formula	symmetry	method	bulk elastic modulus [GPa]
VRh2Cu	No. 59	DFT-r2SCAN	244
K2CdSiO4	No. 82	DFT-PBEsol	55
CaLaNi4In2	No. 25	DFT-r2SCAN	77
Cr3Pt7	C2/m	MACE-MPA-0 (machine-learned potential)	218